Computed values

Task: estimate the PBEsol result for CsPo (space group Pbam) (remark: without LO-TO splitting).
Answer: highest zone-center phonon frequency 111 cm⁻¹

Q: What does r2SCAN+U give for orthorhombic HfO3Pu (space group No. 62)?
A: The mean Bader charge (Pu) is 1.65 e, the mean Bader charge (Hf) is 2.60 e and the mean Bader charge (O) is -1.42 e.

Task: estimate the r2SCAN shifted to the HSE06 gap result for monoclinic Cr4Ga3N3Sc2 (space group No. 15).
Answer: refractive index at 589 nm (perpendicular to the ab plane) 3.06, refractive index at 589 nm (along b) 3.85 and refractive index at 589 nm (along a) 4.12

Q: What does r2SCAN+U give for the (100) surface plane of tetragonal MnMoO6Sr2 (space group No. 87) (outermost layer a half-occupied layer of O, subsurface a half-occupied layer of O and Sr2MnMoO2)?
A: The outer atoms move out from slab middle (O) is -0.22 Å.

Q: What does r2SCAN with HSE06 band edges give for a substitutional Ge impurity at the P site in orthorhombic NaP (sodium monophosphide) (space group No. 19) (on the 4a site, fractional coordinates 0.15, 0.18, 0.12)?
A: The emission width at 300 K (electron capture at charge 0) is 0.26 eV.

Q: What does r2SCAN give for orthorhombic LaPd3Y6 (space group No. 36)?
A: The field gradient Vzz (La) is -2.99 ×10²¹ V/m², the field gradient's asymmetry (La) is 0.55, the quadrupole coupling size (La) is 14.9 MHz and the highest NQR line (La) is 3.09 MHz.

Task: estimate the r2SCAN result for the (211) surface of Cr (space group Im-3m).
Answer: surface energy 2.94 J/m²
When Cr (bcc, Im-3m) is measured, the mean surface energy is 2.2 J/m².

Task: estimate the r2SCAN result for BaCa2O3 (space group P-3m1).
Answer: hole mass (in the ab plane) 1.7 m_e and hole mass (along c) 1.4 m_e

Q: What does r2SCAN give for orthorhombic AlMg2 (space group No. 63)?
A: The states at the Fermi level per eV per atom of its element (Al 3p) is 0.47.

Q: What does r2SCAN give for Ag(AsF6)F (space group Pnma)?
A: The energy above hull is 0.0 meV/atom, the cohesive energy is 3.29 eV/atom and the density is 3.98 g/cm³.

Task: estimate the r2SCAN+rVV10 result for hexagonal Cl4H2ScY (space group No. 187).
Answer: field gradient Vzz (Y) 5.85 ×10²¹ V/m², field gradient's asymmetry (Y) 0.00, field gradient Vzz (Sc) 2.32 ×10²¹ V/m², field gradient's asymmetry (Sc) 0.00, quadrupole coupling size (Sc) 12.4 MHz and highest NQR line (Sc) 2.65 MHz

Q: What does r2SCAN+rVV10 give for orthorhombic La2Se5Zr (space group No. 62) (at a temperature of 300 K)?
A: The lattice thermal conductivity (a) is 1.2 W/(m K), the lattice thermal conductivity (b) is 2.0 W/(m K) and the lattice thermal conductivity (c) is 1.8 W/(m K).

Q: What does r2SCAN shifted to the HSE06 gap + SOC give for monoclinic Br8Ca3Tl2 (space group No. 12)?
A: The refractive index at 589 nm (along b) is 1.88, the refractive index at 589 nm (at 8° from c) is 1.88 and the refractive index at 589 nm (nearly perpendicular to the bc plane) is 1.92.

Q: What does r2SCAN give for orthorhombic MgSeTeZn (space group No. 29)?
A: The formation energy is -0.99 eV per atom.

Q: What does r2SCAN+rVV10 give for tetragonal Br2Cl4K2Se (space group No. 139)?
A: The energy above hull is 7 meV/atom, the cohesive energy is 2.66 eV/atom and the density is 3.07 g/cm³.

Task: estimate the r2SCAN+rVV10 result for amorphous Hf54La46 oxide (remark: a learned potential made the glass).
Answer: density 7.796 g/cm³, Young's modulus 109.434 GPa, mean coordination of the cations 6.533, mean bond length 2.299 Å and formation energy -3.762 eV/atom

Task: estimate the r2SCAN result for trigonal C2Ge2NbTa3 (space group No. 156).
Answer: unscreened plasma energy of free electrons 4.64 eV, least unscreened plasma energy over polarisations 4.51 eV, lowest plasmon 21.40 eV, plasmonic quality −ε1/ε2 at 633 nm 0.03, sunlight absorbed by an opaque piece 43 % and daylight through a 10 nm film 24 %

Q: What does r2SCAN+rVV10 give for orthorhombic FeTe (ferrous telluride) (space group No. 67)?
A: The bulk over shear modulus is 1.35, the longitudinal sound speed is 2.79 km/s, the transverse sound speed is 1.70 km/s, the mean sound speed is 1.88 km/s, the Debye temperature is 191 K and the minimum lattice thermal conductivity is 0.40 W/(m K).

Task: estimate the SevenNet-0 (machine-learned potential) result for La3PbO2 (space group Fmmm).
Answer: highest zone-centre vibration of the computed cell 341.3 cm⁻¹

Q: What does r2SCAN give for PtAu2Zn3 (space group C2/c)?
A: The permittivity at 633 nm (ε1) is -5.7 and the permittivity at 633 nm (ε2) is 18.

Task: estimate the r2SCAN result for orthorhombic CaGePd2 (space group No. 63).
Answer: interband ε2 (0.5 eV) 49, interband ε2 (0.75 eV) 27, interband ε2 (1 eV) 21, interband ε2 (1.25 eV) 23, interband ε2 (1.5 eV) 20 and interband ε2 (2 eV) 15

Q: What does r2SCAN+D3(BJ) give for a two-dimensional structure of trigonal GaHgITe (space group No. 156) (3 layers thick)?
A: The cleavage energy is 0.28 J/m².

Q: What does r2SCAN+rVV10 with HSE06 band edges give for R-3c LaAlO3(10-14) on P-4m2 Si3Ge(112) [diamond structure (110)]?
A: The valence offset (film less substrate) is -4.69 eV and the conduction offset (film less substrate) is -0.268 eV.

Task: estimate the PBEsol result for rhombohedral C3Mo2Zr2 (space group No. 166).
Answer: volume 12.4 Å³ per atom

Task: estimate the linear response in r2SCAN result for BiThTe (space group P4/nmm).
Answer: electron-phonon coupling λ in r2SCAN 0.33

Task: estimate the r2SCAN result for rhombohedral GdLaN2 (space group No. 166).
Answer: hole mass (in the ab plane) 0.46 m_e and hole mass (along c) 0.63 m_e

Task: estimate the r2SCAN+rVV10 result for BaSrSeF2 (space group P4mm).
Answer: mean Bader basin volume (Ba) 26.9 Å³, mean Bader basin volume (Sr) 18.9 Å³, mean Bader basin volume (Se) 46.2 Å³ and mean Bader basin volume (F) 16.8 Å³

Q: What does r2SCAN give for the (11-1) surface plane of monoclinic Ge2O6Sn (space group No. 15) (outermost layer O, subsurface Ge)?
A: The outer atoms move out from slab middle (O) is -0.07 Å.

Q: What does r2SCAN give for monoclinic BiO6ScSr2 (space group No. 14)?
A: The energy above hull is 0.0 meV/atom, the cohesive energy is 5.37 eV/atom, the density is 6.31 g/cm³ and the formation energy with spin-orbit coupling is -2.630 eV/atom.

Task: estimate the r2SCAN result for triclinic AgFO (space group No. 2).
Answer: vibrational free energy (50 K) 38 meV/atom, vibrational free energy (100 K) 31 meV/atom, vibrational free energy (200 K) 7 meV/atom, vibrational free energy (298 K) -28 meV/atom, vibrational free energy (600 K) -176 meV/atom and vibrational free energy (1000 K) -431 meV/atom

Task: estimate the r2SCAN result for a neutral vacancy on the O sublattice in geikielite (magnesium titanium trioxide) (space group No. 148) (O-rich limit).
Answer: formation energy 6.41 eV

Q: What does r2SCAN + SOC give for orthorhombic CoCrNi (space group No. 44)?
A: The orbital moments (spins along b, Co) is 0.064 μB and the orbital moments (spins along b, Ni) is 0.002 μB.